Simulation summary

bcc In
functional: DFT (PBE)
conventional cell volume: 55.79 Å³
number of atoms in the cell: 2

monoclinic CrWB8 (C2/m)
functional: PET-OMat-S (machine-learned potential)
volume of the conventional unit cell (20 atoms): 161.1 Å³
volume per atom: 8.057 Å³

tetragonal Ga2RhV5 (P-4m2)
functional: DFT (PBEsol)
unit cell volume: 104.9 Å³
number of atoms in the cell: 8

hexagonal PbInHf6 (P-6m2)
functional: DFT (PBEsol)
volume of the unit cell: 169.7 Å³
number of atoms in the cell: 8

tetragonal Sn2PbBaO6 (P4/mmm)
functional: r2SCAN meta-GGA
unit cell volume: 138.7 Å³
number of formula units Z: 1

hexagonal In9Ni2K (P6/mmm)
functional: r2SCAN meta-GGA
conventional cell volume: 287.0 Å³
number of formula units Z: 1
volume per atom: 23.92 Å³

trigonal GaSnAgF6 (P312)
functional: mBEEF
conventional cell volume: 139.7 Å³
number of formula units Z: 1
volume per atom: 15.52 Å³

trigonal Bi2YLi3 (P-3m1)
functional: r2SCAN meta-GGA
unit cell volume (Z = 1): 136.4 Å³